| compound | symmetry | theory | result |
|---|---|---|---|
| cubic B6 Rb1 | Pm3̄m | DFT (r2SCAN) | conventional cell volume (7 atoms) 77.42 Å³ |
| orthorhombic Ag1 Co1 In1 Sb1 | Pmn2₁ | DFT (PBE) | conventional cell volume 162.9 Å³; number of formula units Z 2 |
| triclinic C₂H₆N₁₀ | P1̄ | r²SCAN+rVV10 | conventional cell volume (Z = 2) 331.6 Å³ |
| tetragonal Co1 Ir4 Ru4 | I4/mmm | PET-OMat-S (machine-learned potential) | conventional cell volume 248.0 Å³; number of atoms in the cell 18 |
| orthorhombic B4 Mn1 | Immm | DFT (PBEsol) | conventional cell volume (Z = 2) 71.94 Å³ |
| orthorhombic Ag1 Au1 Ti2 | Pmma | DFT (r2SCAN) | conventional cell volume 134.6 Å³; number of atoms in the cell 8 |
| orthorhombic Ge1 Ni1 Pt1 Si1 | Pmn2₁ | DFT (PBEsol) | conventional cell volume (Z = 2) 112.7 Å³; volume per atom 14.09 Å³ |
| triclinic Br1 Ga1 Se3 Zn2 | P1 | r²SCAN+rVV10 | conventional cell volume 341.3 Å³; number of atoms in the cell 14; volume per atom 24.38 Å³ |
| monoclinic Na2 Se2 Zn1 | P2₁/c | SevenNet-l3i5 (machine-learned potential) | conventional cell volume 498.7 Å³; number of atoms in the cell 20; volume per atom 24.93 Å³ |
| monoclinic Al1 B2 N2 P1 | Cm | revPBE+D3(BJ) | conventional cell volume 132.4 Å³; number of formula units Z 2 |
| monoclinic C₁₀H₁₂CuN₈S₂ | P2₁/c | r²SCAN+rVV10 | conventional cell volume 697.0 Å³; number of atoms in the cell 66 |
| orthorhombic H3 Mo1 W2 | Cmcm | r²SCAN+SOC | conventional cell volume 210.0 Å³; number of atoms in the cell 24 |